## SrCa$_3$Pt in Pmn2$_1$
r2SCAN+rVV10 results
conventional cell volume (Z = 2): 379.0 Å³

## La$_5$SbBi$_4$ in I4/m
DFT-r2SCAN results
volume of the unit cell (Z = 2): 730.9 Å³

## Li$_4$Rh$_4$Pd$_4$Pt$_4$Ge$_3$Si$_3$ in C2/m
r2SCAN+rVV10 results
volume of the unit cell: 593.1 Å³
number of formula units Z: 2

## Pr3ZnC in Pm-3m
SevenNet-l3i5 (machine-learned potential) results
cell volume V (5 atoms): 135.1 Å³

## W$_3$Cr$_2$ in P4/mmm
DFT-r2SCAN results
unit cell volume (Z = 2): 141.4 Å³

## In$_3$NPAs in Cm
MACE-MPA-0+D3(BJ) (machine-learned potential) results
conventional cell volume (Z = 2): 269.3 Å³

## orthorhombic Sb2TiAlO6 in Pmm2, #25
DFT (LDA) results
remark: doubtful: it relaxed to a cell whose proportions differ from the given one's by over 8%
volume of the conventional unit cell: 114.6 Å³
number of atoms in the cell: 10

## CaScHf$_2$ON$_3$ in P4/nmm
DFT-r2SCAN results
unit-cell volume (Z = 2): 191.2 Å³
volume per atom: 11.95 Å³

## Pd$_2$SnBi in Pmmn
DFT-r2SCAN results
unit cell volume: 170.6 Å³
number of atoms in the cell: 8
volume per atom: 21.33 Å³

## CaCu$_4$P$_2$ in R-3m
DFT-HSE06 results
cell volume (hexagonal axes, Z = 3): 316.5 Å³

## BaRu2P2 in I4/mmm
MACE-MPA-0 (machine-learned potential) results
cell volume V: 203.3 Å³
number of atoms in the cell: 10

## orthorhombic perovskite BTO
DFT-r2SCAN results
unit cell volume (10 atoms): 129.8 Å³

## Ba$_2$TlVO$_6$ in I4/m
rVV10 results
unit cell volume (Z = 2): 290.7 Å³

## TiMn$_2$Ga$_3$ in Cmmm
DFT-r2SCAN results
volume of the unit cell (12 atoms): 176.6 Å³

## Ge$_3$N$_4$ (germanium(IV) nitride) in I-43d
DFT-r2SCAN results
cell volume V (28 atoms): 316.1 Å³

## ordered HgS$_{0.5}$Se$_{0.5}$ in Cm
Stillinger-Weber (force field) results
unit cell volume: 425.2 Å³
number of atoms in the cell: 16

## Ti$_3$Ta$_3$Si$_4$ in Amm2
DFT-r2SCAN results
unit cell volume: 306.7 Å³
number of atoms in the cell: 20

## Co$_2$Ru$_5$ in Cmcm
DFT-r2SCAN results
unit cell volume (140 atoms): 1798 Å³

## Au$_2$CdSnSe$_4$ in I-42m
PET-OMat-S (machine-learned potential) results
cell volume (16 atoms): 457.7 Å³

## CoRhZn2 in Fm-3m
DFT-PBEsol results
unit cell volume (16 atoms): 198.1 Å³

## TiMoCN in P3m1
DFT-PBE results
unit-cell volume (Z = 2): 82.45 Å³
volume per atom: 10.31 Å³

## PbSnW$_2$O$_8$ in C2
r2SCAN+rVV10 results
cell volume (24 atoms): 352.1 Å³

## Cu$_2$VTe$_3$ in C2/m
DFT-r2SCAN results
unit cell volume (24 atoms): 556.3 Å³

## RhPt$_2$Al$_2$ in I4/mmm
DFT-r2SCAN results
volume of the conventional unit cell: 140.7 Å³
number of atoms in the cell: 10
volume per atom: 14.07 Å³

## Zr$_2$B$_2$H$_3$ in R-3m
DFT-PBE results
unit cell volume (hexagonal axes): 175.1 Å³
number of atoms in the cell: 21
volume per atom: 8.340 Å³

## ZnSe in Fm-3m
DFT (LDA) results
unit cell volume (8 atoms): 141.4 Å³
volume per atom: 17.68 Å³

## Y6Zn5Al in Cmmm
DFT-r2SCAN results
volume of the unit cell (Z = 2): 547.8 Å³

## Mg$_3$N$_2$ (magnesium nitride) in R-3c
DFT-PBEsol results
unit cell volume (hexagonal axes, 30 atoms): 359.9 Å³

## YPt$_2$Al in P6$_3$/mmc
DFT-PBEsol results
unit cell volume: 145.8 Å³
number of formula units Z: 2

## LiPb2BiTe4 in P2/m
r2SCAN+rVV10 results
unit cell volume: 253.5 Å³
number of formula units Z: 1
volume per atom: 31.69 Å³

## TiTaNbMo3 in Cmm2
DFT (LDA) results
conventional cell volume: 188.6 Å³
number of formula units Z: 2

## Sc$_2$Ir$_5$SiB$_2$ in P4/mbm
DFT-r2SCAN results
unit-cell volume (20 atoms): 262.4 Å³